Calculated properties

K2CoF5 (space group C2/m, no. 12) by r²SCAN -> total magnetic moment 0.00 μB/formula unit
Be2AsN3 (space group Cmc21, no. 36) by r2SCAN+rVV10 -> total magnetic moment 0.00 μB/formula unit